Simulation summary

Crystal & Symmetry & Theory & Remark & Net magnetic moment [μB/formula unit] \\
\hline
Fe2Ni9Sn & P4/mmm & mBEEF & - & 11.49 \\
tetragonal Sr$_4$CoCuAg$_2$N$_2$ & I4/mmm & BEEF-vdW & another spin order may be lower & 1.31 \\
orthorhombic GdPd & Cmcm & revPBE & in its own antiferromagnetic order & 0.00 \\
rhombohedral Cu$_2$NiMoO$_6$ & R3 & optB88-vdW & another spin order may be lower & 1.44 \\
tetragonal UNi$_2$B$_2$C & I4/mmm & optB86b-vdW & - & 0.00 \\
tetragonal YScMg & I4mm & DFT-r2SCAN & - & 1.08 \\
tetragonal rutile VO$_2$ & - & HSE12 & - & 1.00 \\
cubic ZrMnCoAl & F$\bar{4}$3m & PW91 & another spin order may be lower & 0.96 \\
rhombohedral Li$_2$HfI$_6$ & R$\bar{3}$ & HSE06+D3 & - & 0.00 \\
orthorhombic Sm$_2$Al$_3$Ge$_4$ & Cmce & DFT-r2SCAN & 4f moments left out & 0.00 \\
orthorhombic HgTl$_3$Bi & Imm2 & r2SCAN+rVV10 & - & 0.00 \\
γ-TiFeH$_2$ & Cmmm & DFT-r2SCAN & - & 0.00 \\
tetragonal CaPd$_2$As$_2$ & P4/mmm & DFT-r2SCAN & - & 0.00 \\
tetragonal ZnGa$_2$SiO$_6$ & P4/nmm & DFT-r2SCAN & - & 0.00 \\
cubic Ba$_2$RuHgO$_6$ & Fm$\bar{3}$m & DFT (LDA) & another spin order may be lower & 1.99 \\
FeCo3Pt2 & P3m1 & DFT-r2SCAN & another spin order may be lower & 8.89 \\
orthorhombic BaSbBr & Pnma & r2SCAN+rVV10 & - & 0.00 \\
LuTaC2 & R-3m & r2SCAN+rVV10 & - & 0.00 \\
cubic Mn$_3$Sn & Fm$\bar{3}$m & DFT-PBEsol & not the ground state & 6.86 \\
triclinic HS$_2$O$_4$Cl$_3$ & P$\bar{1}$ & r2SCAN+rVV10 & - & 0.00 \\
orthorhombic ScZrCo$_2$ & Cmmm & DFT-HSE06 & another spin order may be lower & 1.17 \\
rhombohedral BaFe$_2$NbO$_6$ & R3 & LDA+U & another spin order may be lower & 1.00 \\
Ca2LaCu6 & P6/mmm & DFT-r2SCAN & - & 0.00 \\
Mo2O5 & C2/m & r2SCAN+U & - & 0.00 \\